Calculated properties

crystal	symmetry	theory	result
TlY(AsO₄)₂	I4̄m2, #119	DFT-r2SCAN	effective hole mass parallel to the ab plane 3.2 m_e; hole effective mass along the c axis 5.6 m_e
Bi₂MgF₁₂	P1̄, #2	r2SCAN+rVV10	hole effective mass at 6° from the b axis 5.5 m_e; mh at 19° to the (100) plane normal 31 m_e